DFT results

ReOsSi2P (Pbcn) by r2SCAN => unit cell volume 558.8 Å³, number of atoms in the cell 40
V6PN2 (P312) by PW91 => unit-cell volume (9 atoms) 107.5 Å³
AgPtCu$_{10}$ (I4/mmm) by r2SCAN+SOC => unit cell volume (Z = 2) 294.8 Å³
Si(NH$_3$)H$_3$I (P2$_1$/m) by PBE+D3 => volume of the conventional unit cell (Z = 2) 238.3 Å³
Sr2PbO4-type Cd$_2$SnO$_4$ by r2SCAN => cell volume V (14 atoms) 177.7 Å³
GeH$_3$Cl (Cmc2$_1$) by LDA => unit cell volume 274.2 Å³, number of atoms in the cell 20
TaPd$_2$Se$_3$ (P2$_1$/m) by r2SCAN+rVV10 => cell volume (12 atoms) 251.9 Å³
B2 NiZn by r2SCAN => unit cell volume 23.12 Å³, number of atoms in the cell 2
IrNi$_2$Ge$_2$Si (P4mm) by vdW-DF-cx => unit-cell volume (Z = 1) 82.89 Å³
NiPdAs4 (P21/c) by r2SCAN+rVV10 => unit cell volume (12 atoms) 202.4 Å³
LiNbRhTl (F-43m) by HSE06 => volume of the unit cell 253.1 Å³, number of atoms in the cell 16, volume per atom 15.82 Å³
MgZn3O4 (P21/m) by MACE-MPA-0+D3(BJ) (machine-learned potential) => cell volume (16 atoms) 156.9 Å³